formula & symmetry & case & theory & remark & result \\
\hline
Ti$_{2}$Ta$_{2}$Co & No. 139 & - & BEEF-vdW & - & spin polarisation in the vicinity of the Fermi level -0.74 %; max. atomic spin moment m$_{s}$ 0.625 Bohr magnetons \\
MnCr6Al6 & Immm & - & DFT-PBEsol & doubtful & spin polarisation in the vicinity of the Fermi level 7.98 % \\
Hf$_{2}$TiCrN$_{4}$ & No. 119 & (100) slab, 6.6-Å-thick slab & r²SCAN+rVV10 & doubtful & spin polarisation in the vicinity of the Fermi level -20.83 % \\
Hf$_{3}$Fe$_{2}$Cu & No. 123 & $\mathrm{Cu_{Fe}}^{×}$ defect, supercell size: 24 atoms & DFT (r2SCAN) & - & spin polarisation in the vicinity of the Fermi level 0.12 %; max. atomic spin moment m$_{s}$ 1.261 Bohr magnetons \\